Calculated properties

When SrNi2Si2 (I4/mmm) is calculated with DFT-r2SCAN, the DOS within ~0.2 eV of EF is 0.560 states/eV per atom.
We ran DFT-r2SCAN on intermetallic VIrCo (P63/mmc) (+0.75% biaxial strain in the (0001) plane) and found that its DOS within ~0.2 eV of EF is 0.654 states/eV per atom, its total energy per atom referenced to zero strain is 2.748 meV per atom and its mean biaxial stress (tension positive) is 4.758 GPa.
When BIn2NZr4 (P-3m1) is calculated with DFT-r2SCAN, the DOS within ~0.2 eV of EF is 0.381 states/eV per atom.
We ran DFT-PBEsol on Y2RuSi (Amm2) and found that its DOS within ~0.2 eV of EF is 0.622 states/eV per atom, its average Fermi velocity is 3.010 10⁵ m/s, its shear modulus (VRH average) is 33.05 GPa, its isotropic Young's modulus in the Voigt–Reuss–Hill (VRH) scheme is 88.48 GPa, its unscreened plasma energy averaged over polarisation directions is 2.952 eV and its bulk resistivity × MFP, directional mean is 20.48 10⁻¹⁶ Ω m².
We ran DFT-HSE06 on Ba3Mg3In2Ga (P-62m) (+3% biaxial strain in the (11-20) plane) and found that its DOS within ~0.2 eV of EF is 0.762 states/eV per atom and its mean biaxial stress (tension positive) is 1.199 GPa.
When the (110) surface of V2CrMn (Fm-3m) (8.1 Å film) is calculated with DFT-HSE06, the DOS within ~0.2 eV of EF is 0.618 states/eV per atom.
When La3Au2 (P4/mbm) is calculated with WC, the DOS within ~0.2 eV of EF is 1.171 states/eV per atom.
We ran DFT-r2SCAN on δ-NbNi3 (-0.8% biaxial strain in the (010) plane) and found that its DOS within ~0.2 eV of EF is 0.630 states/eV per atom, its total energy per atom referenced to zero strain is 2.032 meV per atom and its mean biaxial stress (tension positive) is -3.430 GPa.
When a (110)-oriented film of Nb2RuTe4 (niobium ruthenium telluride) (about 11 Å thick (on the ordered crystal's own axes)) is calculated with DFT-HSE06, the DOS within ~0.2 eV of EF is 0.272 states/eV per atom.
When Ge4PbSi3 (R3m) (-2.25% biaxial strain in the (0001) plane) is calculated with optB88-vdW, the DOS within ~0.2 eV of EF is 0.172 states/eV per atom.
When titanium aluminide (P21/m) is calculated with DFT-PBEsol (remark: doubtful: it relaxed to a cell whose proportions differ from the given one's by over 8%), the DOS within ~0.2 eV of EF is 1.006 states/eV per atom, the average Fermi velocity is 2.268 10⁵ m/s, the unscreened plasma energy averaged over polarisation directions is 3.679 eV and the bulk resistivity × MFP, directional mean is 11.79 10⁻¹⁶ Ω m².
When a (110) film of Fe3PtNi2 (about 7 Å thick (on the ordered crystal's own axes), with Mn for the outermost Fe) is calculated with HISS, the DOS within ~0.2 eV of EF is 0.295 states/eV per atom, the electron spin polarization in an energy window around EF is -17.33 % and the largest local magnetic moment (spin contribution) is 4.377 μ_B.
We ran mBEEF on a (100) film of W3MoC4 (about 7 Å thick ({11-20} on the underlying hexagonal axes)) (remark: doubtful) and found that its DOS within ~0.2 eV of EF is 0.326 states/eV per atom.
We ran DFT-HSE06 on A15 Nb3Ge (Pm-3n) (-1% biaxial strain in the (111) plane) (remark: doubtful: the cells may differ in a second way, such as a distortion that only some of them made, so their differences needn't come from the stated change) and found that its DOS within ~0.2 eV of EF is 0.975 states/eV per atom.
When the (100) surface of SrPtGa3 (Cmcm) (9.4 Å film) is calculated with r2SCAN+SOC (remark: doubtful), the DOS within ~0.2 eV of EF is 0.385 states/eV per atom.
When full-Heusler AlCo2Mn is calculated with vdW-DF2, the DOS within ~0.2 eV of EF is 0.584 states/eV per atom, the average Fermi velocity is 1.620 10⁵ m/s, the electron spin polarization in an energy window around EF is 80.29 % and the largest local magnetic moment (spin contribution) is 2.627 μ_B.